First-principles data

Formula & Space group & Case & Method & Remark & Result & experiment \\
\hline
Ga$_{2}$ZnBa$_{3}$ & #65 & - & r2SCAN meta-GGA & - & interband contribution to ε$_{2}$ at 0.5 eV 69; interband contribution to ε$_{2}$ at 0.75 eV 43; interband contribution to ε$_{2}$ at 1 eV 29; interband contribution to ε$_{2}$ at 1.25 eV 20; interband contribution to ε$_{2}$ at 1.5 eV 20; interband contribution to ε$_{2}$ at 2 eV 13 & - \\
Rb2PdSb2 & Cmcm & 121Sb Mössbauer spectrum & r2SCAN+rVV10 & - & isomer shift (IS) at the Sb site relative to InSb -0.01 mm/s; eQV_zz(Sb) -10.01 mm/s; electric field gradient (EFG) V$_{zz}$ at antimony nuclei 22.8 ×10²¹ V/m²; η$_{Q}$(Sb) 0.06 & - \\
SnLiBr$_{3}$ & #11 & +1.12% shear, axes [100] and [010] & r2SCAN meta-GGA & - & lowest ω$_{opt}$(Γ) (< 0 if imaginary) 26.22 cm⁻¹; ⟨ε$_{∞}$⟩ 3.854; long-wavelength refractive index n$_{∞}$ averaged over polarisation directions 1.963 & - \\
CsZn₂(BO₃)Cl₂ & R32 & - & r2SCAN meta-GGA & signs depend on the cell's orientation & EO coefficient r11 -0.52 pm/V; EO coefficient r41 0.04 pm/V & - \\
Ni$_{9}$Cr$_{2}$V & #123 & - & r2SCAN meta-GGA & - & electric field gradient (EFG) V$_{zz}$ at vanadium nuclei -0.18 ×10²¹ V/m²; η$_{Q}$(V) 0.00; size of the V NMR quadrupolar coupling C$_{Q}$ 0.222 MHz; position of the highest-frequency peak in the vanadium NQR spectrum 0.048 MHz; electric field gradient (EFG) V$_{zz}$ at chromium nuclei -0.21 ×10²¹ V/m²; η$_{Q}$(Cr) 0.00 & - \\
zircon-type ScAsO4 & I41/amd & - & HSE06 hybrid DFT & - & ion-clamped dielectric constant 3.57; refr. index 1.89; birefringence Δn 0.135; below-bandgap Fresnel reflectance 0.095; optical polarizability 7.63 Å³ per formula unit & - \\
Sn$_{5}$Fe$_{2}$La$_{4}$ & #2 & - & r2SCAN meta-GGA & - & calculated E$_{g}$^SOC 0.00 eV & - \\
KNaTaCl6 & P-31c & - & r2SCAN+rVV10 & - & E$_{hull}$ 68 meV atom⁻¹; atomisation energy per atom 3.89 eV/atom; theoretical density 2.96 g/cm^3; SOC-corrected formation energy -1.860 eV/atom & - \\
Fe$_{2}$Ba$_{2}$OS$_{2}$F$_{2}$ & #139 & temp. 300 K & r2SCAN meta-GGA & - & κ$_{lat}$ (a axis) 3.9 W/(m K); lattice thermal conductivity along the b axis 3.9 W/(m K); lattice thermal conductivity along the c axis 2.0 W/(m K) & - \\
AuBaP & #194 & - & r2SCAN+rVV10 & - & net magnetization 0.00 Bohr magnetons per atom & - \\
wolframite-type WFeO$_{4}$ & - & gap: HSE06, wavelength: 589, thickness: 500 & r2SCAN+U & - & calculated Kane parameter E$_{p}$ for the transition across the lowest direct bandgap 0.00 eV & - \\
Al$_{9}$Cu$_{2}$ & #14 & +6.75% shear, axes [010] and [100] & PET-OMat-S (machine-learned potential) & - & strain energy per atom 6.624 meV atom⁻¹; τ$_{shear}$ 1.955 GPa & - \\
Sc2Pt4ZnSi3 & P-4m2 & - & r2SCAN meta-GGA & - & density of states at the Fermi energy including spin-orbit interaction 0.56 per eV per atom; cohesive energy per atom with spin-orbit coupling (SOC) 5.37 eV/atom & - \\
CdHg$_{2}$S$_{3}$ & #36 & temp. 300 K & r2SCAN+rVV10 & - & cutoff frequency for 50% of the phonon heat transport in 100 nm grains 41 cm⁻¹; cutoff frequency for 90% of the phonon heat transport in 100 nm grains 105 cm⁻¹ & - \\
ordered Sn$_{0.5}$Ge$_{0.5}$S$_{0.25}$Se$_{0.75}$ & #8 & - & SevenNet-l3i5 (machine-learned potential) & - & atomic volume 25.5 Å³ per atom & - \\
tetragonal Ir$_{3}$Si (001) contact on trigonal La$_{2}$O$_{3}$ (01$\bar{1}$1) & - & - & r2SCAN+rVV10 with HSE06 band edges & this method failed a lab check: a barrier's change between two metals on one substrate & n-type Schottky barrier height 2.91 eV; p-type Schottky barrier height 2.36 eV & - \\
C$_{2}$H$_{6}$CsF$_{2}$Ga & #15 & - & r2SCAN+rVV10 & - & pressure coefficient of the band gap dE_g/dP 241 meV/GPa; calculated ∂E$_{g}$/∂(ln V) -2.50 eV; calculated slope of the minimum direct gap vs. ln(V/V$_{0}$) -2.50 eV; bulk modulus B 10.4 GPa & - \\
Zr$_{2}$La$_{2}$O$_{5}$S$_{2}$ & #139 & - & r2SCAN meta-GGA & - & average QTAIM charge of La 2.04 e; average QTAIM charge of Zr 2.64 e; average QTAIM charge of O -1.35 e; average QTAIM charge of S -1.30 e & - \\
ZnO & I4/m & - & B3LYP & - & calculated direct band gap 3.020 eV & ZnO (wurtzite, P63mc): band gap 3.4 eV (300 K) \\
TaZr$_{2}$Y$_{3}$N$_{6}$ & #12 & - & r2SCAN meta-GGA & - & average QTAIM charge of Y 1.79 e; average QTAIM charge of Zr 2.08 e; average QTAIM charge of Ta 2.17 e; average QTAIM charge of N -1.95 e & - \\
Rh$_{6}$Y$_{3}$Si$_{5}$ & #59 & - & r2SCAN meta-GGA & - & atomic volume 16.8 Å³ per atom & - \\
RhCuLiF$_{6}$ & #15 & - & r2SCAN+U & - & E$_{hull}$ 11 meV atom⁻¹; theoretical density 4.93 g/cm^3 & - \\
AlTi$_{2}$ & #63 & - & DFT (PBEsol) & - & formation enthalpy -0.31 eV/atom & - \\
amorphous Al57Zn19Na14Si10 oxide & - & - & r2SCAN+rVV10 & a learned potential made the glass; this method failed its lab check; its conductivities tend to be low & Allen–Feldman κ at 100 K 0.472 W/(m K); Allen–Feldman κ at 150 K 0.680 W/(m K); Allen–Feldman κ at 200 K 0.828 W/(m K); Allen–Feldman κ at 250 K 0.933 W/(m K); Allen–Feldman κ at 400 K 1.11 W/(m K); Allen–Feldman κ at 500 K 1.17 W/(m K) & - \\
ordered Hf$_{2}$Ga$_{0.5}$Al$_{0.5}$ & #124 & - & r2SCAN meta-GGA & - & mean imaginary part of the interband dielectric function from 800 to 2500 nm 27 & - \\
BiSrBS$_{4}$ & #12 & - & PET-MAD-S 1.6 (machine-learned potential) & - & formation enthalpy -1.09 eV/atom & - \\
α-Y2Si2O7 & P-1 & +0.5% uniaxial strain along [001] & r2SCAN meta-GGA & without LO-TO splitting & highest phonon wavenumber at q = 0 (without LO–TO splitting) 1040 cm⁻¹ & - \\
Tl4SnS4 & P2/m & (201) surface & r2SCAN+rVV10 & - & surface energy 0.25 J m-2 & - \\
Sn$_{2}$CdBeAs$_{4}$ & #82 & - & r2SCAN+rVV10 & - & electric field gradient (EFG) V$_{zz}$ at beryllium nuclei 0.015 ×10²¹ V/m²; η$_{Q}$(Be) 0.00; size of the Be NMR quadrupolar coupling C$_{Q}$ 0.020 MHz; position of the highest-frequency peak in the beryllium NQR spectrum 0.010 MHz; electric field gradient (EFG) V$_{zz}$ at cadmium nuclei -2.11 ×10²¹ V/m²; η$_{Q}$(Cd) 0.00 & - \\
monoclinic TaInO$_{4}$ & - & holes & HSE06 + spin-orbit coupling & - & thermopower S with 1e+18 carriers/cm³ at 600 K 824 μV/K; thermopower S with 1e+19 carriers/cm³ at 600 K 625 μV/K; thermopower S with 1e+20 carriers/cm³ at 600 K 428 μV/K; thermopower S with 1e+21 carriers/cm³ at 600 K 241 μV/K & - \\
ordered BaZn$_{2}$Sn$_{0.5}$Si$_{1.5}$ & #99 & - & r2SCAN meta-GGA & - & C11 107 GPa; C12 33.3 GPa; C13 40.1 GPa; C33 107 GPa; C44 46.6 GPa; C66 43.9 GPa & - \\
NbRb$_{7}$As$_{4}$ & #31 & - & r2SCAN+rVV10 & - & net magnetization 0.00 Bohr magnetons per atom & - \\